Calculated properties

rock salt indium monophosphide (InP) by GGA-PBE -> mean linear thermal expansion coefficient at 300 K 19.72 10⁻⁶/K, mean Grüneisen parameter at 300 K 2.319, heat capacity at constant pressure at 300 K 50.56 J/(mol K), entropy at 298.15 K 77.36 J/(mol K) [measured: InP (F-43m): linear thermal expansion coefficient = 4.56 10⁻⁶/K, Grüneisen parameter = 0.6 (high-temperature value, thermal expansion), standard entropy = 59.8 J/(mol K) (298 K); InP (sphalerite, F-43m): heat capacity = 45.4 J/(mol K) (298.2 K)]
LaRuGeSi2 (I4mm) by PBEsol, quasi-harmonic to first order, at constant pressure, with the electrons' part, if any -> heat capacity at constant pressure at 300 K by PBEsol 117.0 J/(mol K)
B8 baria (BaO) by PBEsol, harmonic -> ratio of the lowest phonon gap's upper edge to its lower (1 if there is no gap) by PBEsol 1, zero-point energy by PBEsol 32.3 meV per atom, vibrational entropy at 298 K by PBEsol 68.2 J/(mol K) [measured: BaO (Fm-3m): standard entropy = 70.42 J/(mol K) (298 K)]
Na (Im-3m), at 8 GPa by PET-OMAD-S (machine-learned potential) -> mean linear thermal expansion coefficient at 300 K 22.93 10⁻⁶/K, mean Grüneisen parameter at 300 K 1.240, heat capacity at constant pressure at 300 K 24.49 J/(mol K), entropy at 298.15 K 37.25 J/(mol K) [measured: Na (Im-3m) at ambient pressure: linear thermal expansion coefficient = 71 10⁻⁶/K (253 to 373 K), Grüneisen parameter = 1.25 (293 K, from expansion), heat capacity = 28.41 J/(mol K) (298 K), standard entropy = 51.28 J/(mol K) (298 K)]
CsBaSF (P4/nmm) by r²SCAN, harmonic -> ratio of the lowest phonon gap's upper edge to its lower (1 if there is no gap) by r2SCAN 1, zero-point energy by r2SCAN 20.9 meV per atom, vibrational entropy at 298 K by r2SCAN 178.8 J/(mol K)
TcH (P63/mmc), element: Tc by PET-MAD, harmonic (on a structure that the potential relaxed and DFT didn't) -> ratio of the lowest phonon gap's upper edge to its lower (1 if there is no gap) by a learned potential 2.73, zero-point energy by a learned potential 89.9 meV per atom, vibrational entropy at 298 K by a learned potential 33.2 J/(mol K), harmonic heat capacity at 298 K by a learned potential 32.0 J/(mol K), mean frequency of Tc's vibrations by a learned potential 179 cm⁻¹, root-mean-square displacement of Tc along one axis at 298 K by a learned potential 0.055 Å
YScAlN3 (P3m1) by GGA-PBEsol -> entropy at 298.15 K 100.44 J/(mol K)
HfMoC2 (P-3m1) by PET-OMAD-S (machine-learned potential) -> lowest optical phonon at the zone centre (negative if imaginary) 115.1 cm⁻¹, mean linear thermal expansion coefficient at 300 K 8.718 10⁻⁶/K, thermal expansion coefficient across the c axis at 300 K 12.12 10⁻⁶/K, thermal expansion coefficient along the c axis at 300 K 1.907 10⁻⁶/K, mean Grüneisen parameter at 300 K 2.417, heat capacity at constant pressure at 300 K 79.52 J/(mol K)